{"compound": "CuSF", "space_group": "C2/m", "method": "r²SCAN+D3(BJ)", "b-axis lattice constant [angstrom]": 5.051, "lattice constant c [angstrom]": 7.300, "density [g/cm^3]": 4.429, "mean nearest-neighbour distance [angstrom]": 1.947, "conventional unit-cell parameter β [deg]": 96.63, "mean Cu–neighbor distance (3 nearest neighbors) [angstrom]": 2.076}
{"compound": "RbPCl6", "space_group": "C2/m", "method": "DFT-PBEsol", "remark": "doubtful", "b-axis lattice constant [angstrom]": 7.014}